First-principles data

When WHf3S8 (P-6m2) is calculated with r²SCAN+D3(BJ), the unit cell volume is 252.4 Å³ and the number of atoms in the cell is 12.